We ran DFT (r2SCAN) on a H_i-V_N pair in β-silicon nitride (remark: the host may rearrange around v_N–H_i(0)) and found that its pairing energy (positive means attraction) for (V_N–H_i)[0] from V_N[−1] + H_i[+1] is 2.88 eV.

When a C_N-C_Ga pair in wurtzite gallium nitride in P6_3mc, hexagonal is calculated with hybrid DFT (HSE06), the pairing energy (positive means attraction) for (C_Ga–C_N)[+1] from C_Ga[+1] + C_N[0] is 1.52 eV and the pairing energy (positive means attraction) for (C_Ga–C_N)[0] from C_Ga[+1] + C_N[−1] is 1.44 eV.

When a Ti_Zr-Sc_Zr pair in monoclinic zirconia is calculated with hybrid DFT (HSE06), the pairing energy (positive means attraction) for (Sc_Zr–Ti_Zr)[0] from Sc_Zr[0] + Ti_Zr[0] is 0.08 eV, the pairing energy (positive means attraction) for (Sc_Zr–Ti_Zr)[−1] from Sc_Zr[−1] + Ti_Zr[0] is 0.10 eV and the pairing energy (positive means attraction) for (Sc_Zr–Ti_Zr)[−2] from Sc_Zr[−1] + Ti_Zr[−1] is -0.16 eV.